AgGePH$_3$Br$_3$ (space group R3m) | HSE06 hybrid DFT | volume of the unit cell (hexagonal axes) 650.4 Å³ | number of atoms in the cell 27
orthorhombic KRb3Ni2O4 (space group Amm2) | DFT (PBE) | cell volume 460.7 Å³ | number of formula units Z 2 | volume per atom 23.04 Å³
Sc$_2$ZnC (space group P6$_3$/mmc) | BEEF-vdW | cell volume V 141.1 Å³ | number of atoms in the cell 8 | volume per atom 17.64 Å³
Co$_4$Cu$_3$ (space group I4/mmm) | DFT (PBEsol) | unit-cell volume (Z = 2) 151.4 Å³
RuPI (space group P$\bar{6}$m2) | optB88-vdW | volume of the conventional unit cell (6 atoms) 135.7 Å³
MoCoSi (space group Amm2) | PET-OMAD-S (machine-learned potential) | unit cell volume (Z = 8) 288.2 Å³
Pr$_2$MgAu$_5$Hg$_2$ (space group R$\bar{3}$m) | r2SCAN meta-GGA | unit cell volume (hexagonal axes, Z = 3) 669.3 Å³ | volume per atom 22.31 Å³
MgTiIrZn (space group F$\bar{4}$3m) | DFT (PBEsol) | unit-cell volume (Z = 4) 238.3 Å³ | volume per atom 14.89 Å³
Rb$_3$Nb$_8$O$_{12}$ (space group I4/mmm) | DFT (PBEsol) | volume of the unit cell 671.1 Å³ | number of atoms in the cell 46 | volume per atom 14.59 Å³
La$_7$Ac$_2$In$_3$N$_3$ (space group Cmmm) | DFT (PBE) | unit cell volume 839.1 Å³ | number of formula units Z 2
beta-plumbous oxide (space group Pbcm) | r2SCAN+rVV10 | unit cell volume 153.8 Å³ | number of atoms in the cell 8 | volume per atom 19.22 Å³
VSb$_2$I$_2$ (space group R$\bar{3}$m) | r2SCAN+rVV10 | conventional cell volume (hexagonal axes) 510.7 Å³ | number of atoms in the cell 15 | volume per atom 34.05 Å³
LaOHSe (space group P4/nmm) | r2SCAN meta-GGA | volume of the unit cell 156.1 Å³ | number of atoms in the cell 8
Cs$_2$MgPbS$_4$ (space group I$\bar{4}$2m) | DFT (PBEsol) | unit cell volume (16 atoms) 470.2 Å³
SrTaNO$_2$ (space group Pmm2) | PET-MAD-S 1.6 (machine-learned potential) | unit-cell volume 65.88 Å³ | number of atoms in the cell 5 | volume per atom 13.18 Å³
Ti$_3$MoAl$_2$ (space group P$\bar{3}$m1) | DFT (PBEsol) | cell volume V 93.71 Å³ | number of atoms in the cell 6